Crystal	Space group	Method	E_f [eV atom⁻¹]	lab value
InSbO4	P2_1/c	r2SCAN+rVV10	-1.79	-
Re2Os5C	P-6m2	r2SCAN	-0.01	-
ScZrAu2	Pm	r2SCAN	-0.72	-
LaH3	Fm-3m	r2SCAN	-0.68	-
SrNiF5	C2/m	r2SCAN+U	-2.92	-
Lu2IrPd	I4/mmm	r2SCAN	-1.02	-
rock-salt LaTe	Fm-3m	vdW-DF3-opt2	-1.61	formation enthalpy = -279.2 kJ/mol (298 K, Knudsen effusion mass spectrometry)
ZrRhBi	F-43m	r2SCAN	-0.84	-
ScSbS3	Pnma	r2SCAN	-1.20	-
AuTe2I	Pmma	r2SCAN+D3	-0.12	-
MgZnO2	R-3m	r2SCAN	-2.27	-
VWCO	R3m	PBE	-0.71	-
ScHf2Ti5N8	I4/mmm	PBEsol	-1.91	-
W7Ti	Pm-3	PBE	0.09	-
ZrMo2C	I4/mmm	r2SCAN	-0.49	-
antiperovskite Sc3InN	Pm-3m	r2SCAN	-1.27	-
Tl5Se2Br	I4/mcm	HSE06+D3	-0.51	formation enthalpy = -384.3 kJ/mol, or -0.4979 eV/atom (298 K, EMF)
Sc3Hf3OsSb2	P-62m	r2SCAN	-0.65	-
BaN2	Pnma	r2SCAN+D3	-0.69	BaN2 (C2/c): formation enthalpy = -41 kcal/mol (298 K)
TiNiSi	F-43m	PBEsol	-0.82	-
Rb5TaCu2P4	P2_1/c	r2SCAN	-0.48	-
La3YMg2Hf2O12	P1	r2SCAN	-3.63	-
SrMoSiN4	I-4	PBE	-0.80	-
RbLaF4	P4/mmm	PBEsol	-3.70	-
Tl2PbBr4	Pbam	r2SCAN+rVV10	-0.98	-
orthorhombic CsSrCl3	Pnma	r2SCAN	-2.63	-
HfIrGe	Pnma	r2SCAN	-0.90	-
YRh2Zn3	Cmmm	r2SCAN	-0.57	-
CePt3Si	P4mm	r2SCAN	-1.15	-
NaLaO2	Fd-3m	r2SCAN	-2.82	-
CdZn3Te4	I-42m	HSEsol	-0.57	-
HfP2	P6/mmm	MACE-MPA-0 (machine-learned potential)	-0.23	-